Simulation summary

At the MS2 level, TaAs (P-6m2) shows a unit cell volume (Z = 1) of 34.02 Å³.